Calculated properties

crystal & symmetry & functional & highest Γ-point phonon frequency without LO–TO splitting (HSE06) [cm^-1] & HSE06-calculated scattering efficiency S of the strongest Raman band in the 150–450 cm⁻¹ region [10⁻⁹ per cm and steradian] & sum of HSE06 scattering efficiencies of all Raman peaks from 150 to 450 cm⁻¹ excluding longitudinal optical phonons [10⁻⁹ per cm and steradian] & fraction of the full spectrum's integrated Raman intensity due to the strongest line from 150 to 450 cm⁻¹, calculated with HSE06 [%] & position of the strongest Raman peak between 150 and 450 cm⁻¹ (HSE06) [cm^-1] \\
\hline
Ca3Ga2P4 & C2/c & HSE06 hybrid DFT & 380 & 1072.3 & 2587.4 & 35 & 316 \\